DFT results

When monoclinic YAuZn$_{11}$ [C2/m] is calculated with isotropic Eliashberg theory in r2SCAN, the r2SCAN superconducting transition temperature from isotropic Eliashberg theory is 0.4 K.